| crystal | symmetry | method | result |
|---|---|---|---|
| orthorhombic RbNH2SO3 | Pbca, #61 | DFT-r2SCAN | electron density of states mass 0.51 m_e; effective density of conduction states at 300 K 9.1e+18 per cm³; distance to the next conduction band 0.60 eV; hole mass 8.6 m_e; hole density of states mass 9.7 m_e; effective density of valence states at 300 K 7.6e+20 per cm³ |
| monoclinic VP2O7 | P2_1/c, #14 | r²SCAN+U | electron density of states mass 1.6 m_e; effective density of conduction states at 300 K 4.9e+19 per cm³; distance to the next conduction band of its spin 0.02 eV; distance to the conduction bottom of the other spin 0.80 eV; hole mass 5.0 m_e; hole density of states mass 3.8 m_e |
| orthorhombic Cd2AsCl | Pmma, #51 | r²SCAN+rVV10 | electron density of states mass 0.17 m_e; effective density of conduction states at 300 K 1.8e+18 per cm³; distance to the next conduction band 1.29 eV; hole mass 0.58 m_e; hole density of states mass 1.0 m_e; effective density of valence states at 300 K 2.7e+19 per cm³ |
| orthorhombic ZnAgK2Br5 | Cmc2_1, #36 | r²SCAN+rVV10 | electron density of states mass 0.41 m_e; effective density of conduction states at 300 K 6.5e+18 per cm³; distance to the next conduction band 0.63 eV; hole mass 2.2 m_e; hole density of states mass 4.3 m_e; effective density of valence states at 300 K 2.2e+20 per cm³ |
| monoclinic TaLaON2 | P2_1/c, #14 | DFT-r2SCAN | electron density of states mass 0.79 m_e; effective density of conduction states at 300 K 1.8e+19 per cm³; distance to the next conduction band 0.12 eV; hole mass 2.2 m_e; hole density of states mass 3.9 m_e; effective density of valence states at 300 K 1.9e+20 per cm³ |
| monoclinic C12H20O5 | C2, #5 | r²SCAN+rVV10 | electron density of states mass 6.8 m_e; effective density of conduction states at 300 K 4.5e+20 per cm³; distance to the next conduction band 0.01 eV; hole mass 4.8 m_e; hole density of states mass 4.8 m_e; effective density of valence states at 300 K 2.7e+20 per cm³ |
| Ni2FeTi3(PO4)6 | R3 | r²SCAN+U | electron density of states mass 14 m_e; effective density of conduction states at 300 K 1.4e+21 per cm³; distance to the next conduction band of its spin 0.09 eV; distance to the conduction bottom of the other spin 0.01 eV; hole density of states mass 15 m_e; effective density of valence states at 300 K 1.5e+21 per cm³ |
| monoclinic Ba3Si4As6 | P2_1/m, #11 | r²SCAN+rVV10 | electron density of states mass 0.89 m_e; effective density of conduction states at 300 K 2.1e+19 per cm³; distance to the next conduction band 0.07 eV; hole mass 0.62 m_e; hole density of states mass 0.68 m_e; effective density of valence states at 300 K 1.4e+19 per cm³ |
| rhombohedral MnHgI2 | R-3m, #166 | r²SCAN+U+rVV10 | electron density of states mass 3.7 m_e; effective density of conduction states at 300 K 1.8e+20 per cm³; distance to the next conduction band of its spin 0.39 eV; hole mass 1.6 m_e; hole density of states mass 5.0 m_e; effective density of valence states at 300 K 2.8e+20 per cm³ |
| LiYHf2N4 | Cmcm | DFT-r2SCAN | electron density of states mass 0.49 m_e; effective density of conduction states at 300 K 8.6e+18 per cm³; distance to the next conduction band 0.59 eV; hole mass 0.96 m_e; hole density of states mass 1.4 m_e; effective density of valence states at 300 K 4.3e+19 per cm³ |
| rhombohedral ZnMgTeSe | R3m, #160 | r²SCAN+rVV10 | electron density of states mass 0.16 m_e; effective density of conduction states at 300 K 1.6e+18 per cm³; distance to the next conduction band 0.68 eV; hole mass 0.58 m_e; hole density of states mass 1.6 m_e; effective density of valence states at 300 K 4.9e+19 per cm³ |
| trirutile MgBi2O6 | - | DFT-r2SCAN | electron density of states mass 0.18 m_e; effective density of conduction states at 300 K 1.9e+18 per cm³; distance to the next conduction band 2.00 eV; hole mass 1.7 m_e; hole density of states mass 1.6 m_e; effective density of valence states at 300 K 5.3e+19 per cm³ |
| trigonal Mo2AcCsO8 | P-3m1, #164 | DFT-r2SCAN | electron density of states mass 3.3 m_e; effective density of conduction states at 300 K 1.5e+20 per cm³; distance to the next conduction band 0.00 eV; hole mass 8.0 m_e; hole density of states mass 16 m_e; effective density of valence states at 300 K 1.6e+21 per cm³ |
| Ag3Ru(NH3)6(CN)6·2H2O | P-1 | r²SCAN+rVV10 | electron density of states mass 11 m_e; effective density of conduction states at 300 K 9.5e+20 per cm³; distance to the next conduction band of its spin 2.19 eV; distance to the conduction bottom of the other spin 2.23 eV; hole density of states mass 16 m_e; effective density of valence states at 300 K 1.6e+21 per cm³ |
| triclinic C6H11N3O6 | P-1, #2 | r²SCAN+rVV10 | electron density of states mass 9.9 m_e; effective density of conduction states at 300 K 7.8e+20 per cm³; distance to the next conduction band 0.01 eV; hole density of states mass 28 m_e; effective density of valence states at 300 K 3.7e+21 per cm³; distance to the next valence band 0.01 eV |
| hexagonal AgLa3SiTe7 | P6_3, #173 | r²SCAN+rVV10 | electron density of states mass 0.95 m_e; effective density of conduction states at 300 K 2.3e+19 per cm³; distance to the next conduction band 0.30 eV; hole mass 1.0 m_e; hole density of states mass 1.7 m_e; effective density of valence states at 300 K 5.7e+19 per cm³ |
| triclinic W2SmLiO8 | P-1, #2 | DFT-r2SCAN | electron density of states mass 7.1 m_e; effective density of conduction states at 300 K 4.7e+20 per cm³; distance to the next conduction band 0.26 eV; hole mass 4.9 m_e; hole density of states mass 6.1 m_e; effective density of valence states at 300 K 3.8e+20 per cm³ |
| CaAsP | Cc | DFT-r2SCAN | electron density of states mass 1.8 m_e; effective density of conduction states at 300 K 5.8e+19 per cm³; distance to the next conduction band 0.28 eV; hole mass 0.50 m_e; hole density of states mass 1.3 m_e; effective density of valence states at 300 K 3.6e+19 per cm³ |
| trigonal K3LiSe2O8 | P-3m1, #164 | DFT-r2SCAN | electron density of states mass 0.63 m_e; effective density of conduction states at 300 K 1.2e+19 per cm³; distance to the next conduction band 0.83 eV; hole mass 5.8 m_e; hole density of states mass 19 m_e; effective density of valence states at 300 K 2.1e+21 per cm³ |
| monoclinic K3Fe2P3O12 | C2/c, #15 | r²SCAN+U | electron density of states mass 23 m_e; effective density of conduction states at 300 K 2.7e+21 per cm³; distance to the next conduction band of its spin 0.00 eV; hole mass 40 m_e; hole density of states mass 16 m_e; effective density of valence states at 300 K 1.6e+21 per cm³ |
| LiCa2IO6 | R-3 | DFT-r2SCAN | electron density of states mass 0.93 m_e; effective density of conduction states at 300 K 2.3e+19 per cm³; distance to the next conduction band 2.67 eV; hole mass 3.2 m_e; hole density of states mass 7.7 m_e; effective density of valence states at 300 K 5.4e+20 per cm³ |
| C17H16N2O5 | Cc | r²SCAN+rVV10 | electron density of states mass 24 m_e; effective density of conduction states at 300 K 3e+21 per cm³; distance to the next conduction band 0.00 eV; hole mass 18 m_e; hole density of states mass 14 m_e; effective density of valence states at 300 K 1.4e+21 per cm³ |
| trigonal V2AgCsCl8 | P-3, #147 | r²SCAN+U+rVV10 | electron density of states mass 13 m_e; effective density of conduction states at 300 K 1.1e+21 per cm³; distance to the next conduction band of its spin 0.01 eV; distance to the conduction bottom of the other spin 0.83 eV; hole mass 6.6 m_e; hole density of states mass 10 m_e |
| triclinic W3CrLi4O12 | P1, #1 | r²SCAN+U | electron density of states mass 3.9 m_e; effective density of conduction states at 300 K 2e+20 per cm³; distance to the next conduction band of its spin 0.04 eV; hole mass 4.6 m_e; hole density of states mass 5.4 m_e; effective density of valence states at 300 K 3.2e+20 per cm³ |
| NiFe2O4 | P4122 | r²SCAN+U | electron density of states mass 5.9 m_e; effective density of conduction states at 300 K 3.6e+20 per cm³; distance to the next conduction band of its spin 0.00 eV; distance to the conduction bottom of the other spin 0.35 eV; hole mass 1.7 m_e; hole density of states mass 1.2 m_e |
| C22H17P | P21 | r²SCAN+rVV10 | electron density of states mass 7.2 m_e; effective density of conduction states at 300 K 4.8e+20 per cm³; distance to the next conduction band 0.00 eV; hole mass 12 m_e; hole density of states mass 8.1 m_e; effective density of valence states at 300 K 5.7e+20 per cm³ |
| monoclinic IrRb3F7 | Cm, #8 | DFT-r2SCAN | electron density of states mass 22 m_e; effective density of conduction states at 300 K 2.6e+21 per cm³; distance to the next conduction band of its spin 2.88 eV; distance to the conduction bottom of the other spin 2.53 eV; hole mass 34 m_e; hole density of states mass 11 m_e |
| triclinic C16H17NO3S2 | P-1, #2 | r²SCAN+rVV10 | electron density of states mass 3.4 m_e; effective density of conduction states at 300 K 1.6e+20 per cm³; distance to the next conduction band 0.02 eV; hole density of states mass 21 m_e; effective density of valence states at 300 K 2.4e+21 per cm³; distance to the next valence band 0.01 eV |
| tetragonal La5Li5Si4N12 | P-4b2, #117 | DFT-r2SCAN | electron density of states mass 2.5 m_e; effective density of conduction states at 300 K 1e+20 per cm³; distance to the next conduction band 0.00 eV; hole mass 8.7 m_e; hole density of states mass 7.5 m_e; effective density of valence states at 300 K 5.1e+20 per cm³ |
| monoclinic Rb2SiH2F4 | C2/m, #12 | DFT-r2SCAN | electron density of states mass 2.0 m_e; effective density of conduction states at 300 K 7.3e+19 per cm³; distance to the next conduction band 0.20 eV; hole mass 8.6 m_e; hole density of states mass 11 m_e; effective density of valence states at 300 K 9.6e+20 per cm³ |
| Sr2GeTe4 | P21/m | r²SCAN+rVV10 | electron density of states mass 0.57 m_e; effective density of conduction states at 300 K 1.1e+19 per cm³; distance to the next conduction band 0.10 eV; hole mass 0.44 m_e; hole density of states mass 0.59 m_e; effective density of valence states at 300 K 1.1e+19 per cm³ |
| cubic Ta4Li3RbO12 | Im-3, #204 | DFT-r2SCAN | electron density of states mass 0.81 m_e; effective density of conduction states at 300 K 1.8e+19 per cm³; distance to the next conduction band 0.00 eV; hole mass 6.5 m_e; hole density of states mass 29 m_e; effective density of valence states at 300 K 3.8e+21 per cm³ |